Formula	Symmetry	Case	Functional	Near-Fermi-level density of states (DOS, window half-width ≈ 0.2 eV) [states/eV per atom]
ScAuCu	Cmcm, orthorhombic	constrained to the ScNiCu lattice	DFT-HSE06	0.351